HgOsBr6 in C2/c by r2SCAN+rVV10 -> theoretical direct band gap 0.97 eV, theoretical band gap in the presence of spin-orbit coupling 0.74 eV
K2BaBi3O9 in P-3m1, (11-20) surface by DFT (r2SCAN) -> electron work function 5.97 eV
LaSiP3 in P2_1/c, #14, 300 K by DFT (r2SCAN) -> phonon frequency at which cumulative κ_lat reaches 50% of the total 46 cm-1, phonon frequency at which cumulative κ_lat reaches 90% of the total 132 cm-1
intermetallic CoAg2Cu3 in P-3m1, #164, (10-10) surface, t_film = 9.2 Å by DFT (LDA) -> density of states N(E) averaged over approximately E_F ± 0.2 eV 0.961 states/eV per atom, largest atomic spin magnetic moment 0.000 Bohr magnetons
Sr3Cd11 in Immm by DFT (r2SCAN) -> ρ_ph(300 K) along the best-conducting direction (r2SCAN, SOC-corrected where applicable) 25.13 μΩ-cm
cadmium titanate in Pmc2_1, #26 by DFT (r2SCAN) -> bulk modulus 175 GPa [experiment: CdTiO3 (phase not stated): bulk modulus = 214 GPa]
strontium orthogermanate in Pna2_1, #33 by hybrid DFT (HSE06) -> ε_∞ 3.11, index of refraction (n) 1.76, optical birefringence 0.017, normal-incidence reflectance below the band gap 0.077, electronic polarizability volume 10.3 Å³ per formula unit
RbK3Au2P2 (rubidium potassium gold phosphide) in Pm, #6, neutral phosphorus vacancy (VP) (site 1 of 2), 32-atom host supercell, chemical potentials taken from the elemental phases by r2SCAN+D3(BJ) -> E_form 3.05 eV
ytterbium borate in R-3c, #167 by DFT (r2SCAN) -> magnitude of the spin contribution to the ytterbium magnetic moment in the presence of SOC 0.86 Bohr magnetons, net spin moment with SOC 0.92 μB per formula unit
Sr3Al2MoO9 (strontium aluminum molybdenum oxide) in P-3m1, #164 by DFT (r2SCAN) -> average volume per atom 11.3 Å3/atom
ZrTiAg in I4mm by DFT (r2SCAN) -> average volume per atom 19.1 Å3/atom
monoclinic yttrium oxide in C2/m, #12, oxygen self-interstitial (O_i), at the defect's most favorable μ limit by r2SCAN with HSE06 band edges (remark: further charges may be stable) -> defect formation energy E^f for a mid-gap Fermi level 0.93 eV
K2YInCl6 (potassium yttrium indium chloride) in R3, #146 by r2SCAN+rVV10 -> 11 component of the elastic stiffness tensor in Voigt notation 30.8 GPa, 12 component of the elastic stiffness tensor in Voigt notation 22.5 GPa, 13 component of the elastic stiffness tensor in Voigt notation 15.2 GPa, 33 component of the elastic stiffness tensor in Voigt notation 14.1 GPa, 44 component of the elastic stiffness tensor in Voigt notation 5.9 GPa, 14 component of the elastic stiffness tensor in Voigt notation -1.7 GPa
Ba2CuIO6 in I4/mmm, #139 by DFT (r2SCAN) -> ΔE_f -1.68 eV atom⁻¹
BaNiS2 (barium nickel sulfide) in P4/nmm, #129, neutral sulfur vacancy (VS), lattice site 2a (0.75 0.25 0), μ_S at the S-rich limit by DFT (r2SCAN) -> E_form 1.34 eV
CrRh2O6 (chromium rhodium oxide) in P-31m, #162 by hybrid DFT (HSE06) -> theoretical energy gap for one spin direction 3.10 eV